When non-crystalline 46.2TiO2–20Nb2O5–18.5Ta2O5–15.4Bi2O3 (mol%) is calculated with r2SCAN+rVV10 (remark: a learned potential made the glass), the site-averaged Bi Born charge is 4.58 e, the site-averaged Nb Born charge is 6.04 e, the site-averaged O Born charge is -2.59 e, the site-averaged Ta Born charge is 6.38 e and the site-averaged Ti Born charge is 5.17 e.
When NbSnSSe3 (space group P3m1) is calculated with vdW-DF-cx, the density of states within about 0.2 eV of the Fermi energy is 0.664 states/eV per atom.